CdZnTe2 [P3m1, trigonal], (10-12) face, terminated by a half-occupied layer of Te over Zn, from the bulk band edges / r²SCAN+rVV10 / surface electron affinity (EA) 4.62 eV
TaPtAl [F-43m], (100) surface, ending in TaAl over Pt, from the bulk band edges / hybrid DFT (HSE06) / surface electron affinity (EA) 3.65 eV
MgZn2O3 [Imm2, orthorhombic], (100) face, terminated by MgZn2O3 over MgZn2O3, from the bulk band edges / hybrid DFT (HSE06) / surface electron affinity (EA) 3.53 eV
Cd4ZnO5 [R3m, rhombohedral], (11-20) face, terminated by Cd4ZnO5 over Cd4ZnO5, from the bulk band edges / DFT (r2SCAN) / surface electron affinity (EA) 5.60 eV
strontium magnesium fluoride [Cmcm, orthorhombic], (001) face, terminated by a half-occupied layer of F over SrMgF, from the bulk band edges / hybrid DFT (HSE06) / surface electron affinity (EA) 0.88 eV
Bi2NiGaO6 [R3, rhombohedral], (0001) face, terminated by Ni over 3 O, from the bulk band edges / DFT (r2SCAN) / surface electron affinity (EA) 4.86 eV
rubidium auride [Pm-3m, cubic], (211) face, terminated by RbAu over RbAu, from the bulk band edges / DFT (r2SCAN) / surface electron affinity (EA) 2.66 eV
HfNiGe [F-43m, cubic], (110) face, 8.2-Å-thick slab / vdW-DF3-opt2 / surface electron affinity (EA) 4.31 eV
Ca3GeN3 [R-3], (01-12) surface, ending in Ca over N, from the bulk band edges / hybrid DFT (HSE06) / surface electron affinity (EA) 2.07 eV
BaSiF6 [R-3m], (01-12) surface, ending in half a plane of F over 2 F and BaSi, from the bulk band edges / hybrid DFT (HSE06) / surface electron affinity (EA) 0.13 eV
NbSe2I2 [C2/m, monoclinic], two-dimensional structure, 1 ML / DFT (LDA) / surface electron affinity (EA) 4.27 eV
BaCuBiSe3 [P21/m, monoclinic], (010) face, 8.3-Å-thick slab / DFT-PBEsol / surface electron affinity (EA) 3.38 eV
Ba2MnSi2O7 [C2/c], (010) surface, ending in 2 Ba over 2 O, from the bulk band edges / hybrid DFT (HSE06) / surface electron affinity (EA) -1.00 eV
ZnBeSi2N4 [I-4, tetragonal], (110) face, terminated by N over BeSi, from the bulk band edges / hybrid DFT (HSE06) / surface electron affinity (EA) 2.94 eV
YSnF7 [P21/c], (001) surface, ending in F over F, F (out of SnF), Sn (out of SnF) and 2 F, from the bulk band edges / DFT (r2SCAN) / surface electron affinity (EA) 5.05 eV
Sr2(O2)F2 [C2/m, monoclinic], (110) face, terminated by SrF over O, from the bulk band edges / hybrid DFT (HSE06) / surface electron affinity (EA) 1.36 eV